{"compound": "La6Bi2Te3Se", "space_group": "C2/m", "method": "r2SCAN+rVV10", "plasma frequency [eV]": 2.51, "rms Fermi velocity [×10⁵ m/s]": 4.39, "resistivity times mean free path [×10⁻¹⁶ Ω m²]": 36.3, "lowest plasma frequency [eV]": 2.28, "highest plasma frequency [eV]": 2.76, "resistivity times mean free path along best axis [×10⁻¹⁶ Ω m²]": 30.5}